At the RPBE level, delafossite GaCuO2 shows a unit cell volume (hexagonal axes, Z = 3) of 140.8 Å³.
According to DFT (r2SCAN), cubic rubidium gallium arsenide Rb3Ga13As10 [Pm-3, No. 200] has a volume of the unit cell of 1257 Å³ and a number of formula units Z of 2.
At the DFT (r2SCAN) level, orthorhombic potassium lanthanum titanium oxide KLaTi2O6 [Amm2, No. 38] shows a unit cell volume of 238.7 Å³ and a number of formula units Z of 2.
According to r²SCAN+rVV10, tetragonal Cd4PoTe3 [I-42m, No. 121] has a conventional cell volume (Z = 2) of 565.4 Å³.
At the DFT (PBE) level, cubic CeTc2 intermetallic [Fd-3m, No. 227] shows a conventional cell volume (24 atoms) of 448.3 Å³.
At the DFT (r2SCAN) level, tetragonal ruthenium oxide RuO2 [P4_2/mnm, No. 136] shows a unit cell volume (Z = 2) of 62.35 Å³.
According to DFT (PBE), cubic Cd4As2Br3 [Pa-3, No. 205] has a cell volume of 2168 Å³ and a number of atoms in the cell of 72.
According to DFT (r2SCAN), cuprospinel (Fe2CuO4) has a cell volume V (56 atoms) of 586.9 Å³ and a volume per atom of 10.48 Å³.
At the PET-OMat-S (machine-learned potential) level, In3Ga2Te5 [I4/mmm] shows a unit cell volume of 586.3 Å³ and a number of atoms in the cell of 20.
At the PET-OMat-S (machine-learned potential) level, Sc2CoAl4Ge2 [I4/mmm] shows a unit-cell volume of 308.1 Å³, a number of atoms in the cell of 18 and a volume per atom of 17.11 Å³.
At the r²SCAN+SOC level, C15 V2Hf [Fd-3m, No. 227] shows a unit cell volume of 385.8 Å³ and a number of atoms in the cell of 24.
At the DFT (r2SCAN) level, Li2BeH4 [P21/c] shows a conventional cell volume (28 atoms) of 258.7 Å³.